First-principles data

scheelite strontium tungstate [No. 88]; r2SCAN+U; net magnetic moment: 0.00 μB per formula unit
Ga₃Li₂Mg₆NaTe₁₂ [No. 121]; r2SCAN+rVV10; net magnetic moment: 0.00 μB per formula unit
Co₅Pd₂ [No. 12]; r2SCAN (remark: another spin order may be lower); net magnetic moment: 10.09 μB per formula unit
CuCdNiF6 [P-31c]; PBE+U (remark: another spin order may be lower); net magnetic moment: 3.00 μB per formula unit
B₃Ir₂ [No. 194]; r2SCAN; net magnetic moment: 0.00 μB per formula unit
Se₄SnV [No. 12]; LDA (remark: other calculations of this phase find no net moment); net magnetic moment: 0.66 μB per formula unit
Al₂ClF₅ [No. 63]; r2SCAN+rVV10; net magnetic moment: 0.00 μB per formula unit
S₂Sr₃Te [No. 164]; r2SCAN; net magnetic moment: 0.00 μB per formula unit
B₂CeS [No. 123]; PBE; net magnetic moment: 0.95 μB per formula unit
cubic CaVO3 [Pm-3m]; LDA (remark: doubtful); net magnetic moment: 0.19 μB per formula unit
C₅H₃N₂Cl₅ [No. 1]; r2SCAN; net magnetic moment: 0.00 μB per formula unit
AcHf2N3 [Immm]; r2SCAN; net magnetic moment: 0.00 μB per formula unit
Zr2PSe2 [R-3m]; r2SCAN; net magnetic moment: 0.00 μB per formula unit
inverse perovskite Ba₃GeO [No. 62]; PBE; net magnetic moment: 0.00 μB per formula unit
Sb₂Se₆Sn₃ [No. 62]; r2SCAN; net magnetic moment: 0.00 μB per formula unit
MnNb₂ [No. 140]; OFR2; net magnetic moment: 1.03 μB per formula unit
GaPrSe₂ [No. 6]; PBEsol+U (remark: another spin order may be lower); net magnetic moment: 2.00 μB per formula unit
Ge₄Mn₈Sc [No. 191]; r2SCAN; net magnetic moment: 6.81 μB per formula unit
UMn2 [Fd-3m]; LDA; net magnetic moment: 1.20 μB per formula unit
Ag₃Sb₄Te₈ [No. 12]; r2SCAN+rVV10; net magnetic moment: 0.00 μB per formula unit
CrRb₃Se₄ [No. 217]; LDA (remark: another spin order may be lower); net magnetic moment: 1.00 μB per formula unit
D023 hafnium trialuminide; r2SCAN; net magnetic moment: 0.00 μB per formula unit
Co₃Fe₂Mn [No. 65]; r2SCAN; net magnetic moment: 14.00 μB per formula unit
Fe₃N₈Sr₈ [No. 12]; r2SCAN (remark: the magnetic order is undecided); net magnetic moment: 0.00 μB per formula unit
Ba₇MgO₄₈Ta₁₆ [No. 8]; B3LYP; net magnetic moment: 0.00 μB per formula unit
LiO₆RuSi₂ [No. 146]; SOGGA (remark: another spin order may be lower); net magnetic moment: 1.0 μB per formula unit
BrO₄Y₃ [No. 166]; r2SCAN; net magnetic moment: 0.00 μB per formula unit
CrPt₂ [No. 8]; LDA (remark: doubtful: the run may have ended in a false, metastable or unconverged electronic or spin state); net magnetic moment: 0.01 μB per formula unit
CoCs₂F₅ [No. 123]; LDA; net magnetic moment: 0.00 μB per formula unit
Co₂O₆Te [No. 12]; r2SCAN+U+rVV10; net magnetic moment: 0.00 μB per formula unit
Ag₂Mg₂O₆Te [No. 12]; r2SCAN+rVV10; net magnetic moment: 0.00 μB per formula unit
HfO₈Ti₂V [No. 8]; PBE+U (remark: another spin order may be lower); net magnetic moment: 1.00 μB per formula unit